Al3InPAsSb2 (Amm2) / HSE / calculated band gap: 1.14 eV
cubic Br8 Mg1 Tl6 (Fm-3m) / HSE / calculated band gap: 3.01 eV
monoclinic Ba2 Br2 Hg1 O2 (C2/m) / optB88-vdW / calculated band gap: 3.45 eV
orthorhombic F1 Mg2 Sb5 Sr5 (Cmcm) / r2SCAN+rVV10 / calculated band gap: 0.00 eV
orthorhombic Br1 Cl3 Pt1 Rb2 (Amm2) / HSE / calculated band gap: 3.24 eV
tetragonal Al1 Ni4 Zn3 (I4/mmm), at 5 GPa / HSE03 / calculated band gap: 0.00 eV
trigonal I6 Na1 Sc2 (P-31c) / r2SCAN+rVV10 / calculated band gap: 0.81 eV
orthorhombic Ca1 O11 Ti5 (Pnma) / HSE / calculated band gap: 4.17 eV
YOI (R-3m), +2.4% biaxial strain in the (0001) plane, other dimensions held / r2SCAN+D3(BJ) / calculated band gap: 2.76 eV
cubic Ca6 O8 Sn1 (Fm-3m) / GW (G₀W₀@r2SCAN) / calculated band gap: 5.69 eV
triclinic Ag3 O8 V2 (P-1) / r2SCAN+U / calculated band gap: 0.00 eV
Rh2GeSiTe2 (P21) / HSEsol / calculated band gap: 0.88 eV
argyrodite-type Ag7TaS6 (Pc) / r²SCAN / calculated band gap: 1.10 eV
trigonal Al6 Co1 Ni1 Pt2 (P3m1) / optPBE-vdW / calculated band gap: 0.00 eV
monoclinic Ba1 Ga2 Ni2 (C2/m) / HSE / calculated band gap: 0.00 eV
anglesite (PbSO4) (Pnma) / r2SCANh / calculated band gap: 5.50 eV
triclinic C12H13CuN3O6 (P-1) / HSE / calculated band gap: 2.37 eV
Zn2TeO5 (C2/c) / HSE / calculated band gap: 3.15 eV
monoclinic As1 Bi2 N1 Sr6 (P21/c) / HSE / calculated band gap: 1.00 eV
hexagonal N2 Na1 Re1 (P63/mmc) / HSE / calculated band gap: 0.70 eV
orthorhombic N3 Nb1 Th1 (Cmcm) / HSE / calculated band gap: 1.95 eV
R-niobium pentoxide (C2/m) / evGW0@r2SCAN / calculated band gap: 3.83 eV; vs experiment: Nb2O5 (phase not stated): band gap 3.48 eV
trigonal Cs1 O12 Se2 Ta3 (P-3m1), geometry optimized with r2SCAN / G₀W₀@r2SCAN, plus r2SCAN's shift by spin-orbit coupling / calculated band gap: 4.65 eV
monoclinic Fe1 Sb1 Se1(010) slab (P21/c), 12.1 Å slab / GGA-PBEsol / calculated band gap: 0.17 eV